Simulation summary

With r2SCAN+U, we obtain for orthorhombic Al<sub>2</sub>CrO<sub>5</sub> (aluminum chromium oxide) [Cmcm, no. 63] an electron density-of-states effective mass of 11 m_0, an effective density of states for electrons at T = 300 K of 8.7e+20 per cm³, a splitting between the lowest CB and the next like-spin CB of 0.00 eV, an effective mass of a hole (m*<sub>h</sub>) of 3.0 m_0, a m*<sub>DOS</sub>,h of 3.3 m_0 and a N<sub>v</sub> at 300 K of 1.5e+20 per cm³.